Compound & Symmetry & Functional & Remark & Result \\
\hline
double perovskite strontium nickel molybdate & I4/m, no. 87 & PBE+U & - & net moment 0.00 μB/formula unit \\
monoclinic Sc$_2$CrMoN$_5$ & P2/m, no. 10 & r2SCAN & the magnetic order is undecided & net magnetisation 0.00 μB per formula unit \\
cubic ScZrCoRh & F$\bar{4}$3m, no. 216 & r2SCAN & - & net magnetic moment 1.05 μB per formula unit \\
orthorhombic Na$_3$CuTe$_2$ & Ibam, no. 72 & r2SCAN & - & magnetic moment 0.00 μB per formula unit \\
hexagonal manganese monogermanide & P6/mmm, no. 191 & r2SCAN & - & net magnetisation 3.2 μB per formula unit \\
tetragonal VGa$_3$ & I4/mmm, no. 139 & PBE & - & magnetic moment per formula unit 0.00 μB \\
cubic Ti$_3$CdN & Pm$\bar{3}$m, no. 221 & r2SCAN & - & magnetic moment per formula unit 0.00 μB \\
rhombohedral Ba$_3$Co$_8$Rh$_2$O$_{17}$ & R$\bar{3}$m, no. 166 & r2SCAN & - & net moment 4.00 μB/formula unit \\
tetragonal Cr$_4$Ni$_5$Rh$_4$ & I4/m, no. 87 & r2SCAN & - & total magnetic moment 0.00 μB per formula unit \\
tetragonal magnesium silicon diphosphide & P$\bar{4}$m2, no. 115 & r2SCAN & - & magnetic moment 0.00 μB per formula unit \\
trigonal W$_2$Se$_7$ & P3, no. 143 & HSE06+D3 & - & magnetic moment per formula unit 0.00 μB \\
FeNi6Pt & P4/mmm & r2SCAN & - & total magnetic moment per formula unit 7.8 μB \\